Computed values

Calculations on C13H10N2O3 (P-1) with r2SCAN+rVV10 yield a calculated least direct gap of 1.93 eV.
Calculations on CH3Cl3Sn (Pnma) with DFT-HSE06 yield a calculated least direct gap of 5.08 eV, a calculated band gap with spin-orbit coupling of 5.07 eV and a calculated least direct gap with spin-orbit coupling of 5.07 eV.
With DFT-HSE06, we obtain for TbBO3 (R-3c) (remark: 4f levels left out) a calculated least direct gap of 6.97 eV.
With DFT-HSE06, we obtain for weberite-type Na2Te2O7 a calculated least direct gap of 2.70 eV, a calculated band gap with spin-orbit coupling of 2.70 eV and a calculated least direct gap with spin-orbit coupling of 2.71 eV.
Calculations on La3ONTe2 (Pnma) with DFT-HSE06 yield a calculated least direct gap of 2.02 eV, a calculated band gap with spin-orbit coupling of 1.84 eV and a calculated least direct gap with spin-orbit coupling of 1.84 eV.
With DFT-HSE06, we obtain for C8H14CuO12 (P2_1) a calculated least direct gap of 4.61 eV.
With HSE06+D3, we obtain for Rb2Na2Sn2Sb2BrCl (R3m) a calculated least direct gap of 1.78 eV, a density of 4.30 g/cm³ and an energy above competing phases of 39 meV/atom.
With DFT-HSE06, we obtain for SnGeSe2 (P2_1/m) a calculated least direct gap of 0.21 eV, a calculated band gap with spin-orbit coupling of 0.17 eV and a calculated least direct gap with spin-orbit coupling of 0.18 eV.